Computed values

According to r²SCAN+U+rVV10, CrSiF6·4H2O (space group P21/c) has a specific heat at constant volume at 298 K of 1.08 J/g·K. According to r²SCAN+rVV10, CoPt3O8 (space group R-3m) has a specific heat at constant volume at 298 K of 0.267 J/g·K. According to r²SCAN+rVV10, HfS<sub>4</sub>Ti (space group P2/m) has a specific heat at constant volume at 298 K of 0.378 J/g·K. At the r²SCAN+rVV10 level, Cl<sub>5</sub>Pb<sub>2</sub>Tl (space group P2<sub>1</sub>/c) shows a specific heat at constant volume at 298 K of 0.244 J/g·K. At the r²SCAN level, BiGaO3 (space group Pmc21) shows a specific heat at constant volume at 298 K of 0.305 J/g·K. According to r²SCAN, F<sub>5</sub>K<sub>2</sub>Y (space group Pnma) has a specific heat at constant volume at 298 K of 0.684 J/g·K. According to r²SCAN+rVV10, AgGaS<sub>4</sub>Sn (space group I-4) has a specific heat at constant volume at 298 K of 0.372 J/g·K. According to r²SCAN+rVV10, BaSr3S4 (space group P4/mmm) has a specific heat at constant volume at 298 K of 0.359 J/g·K. At the r²SCAN level, orthorhombic GeMgN<sub>2</sub> (space group Pna2<sub>1</sub>) shows a specific heat at constant volume at 298 K of 0.544 J/g·K.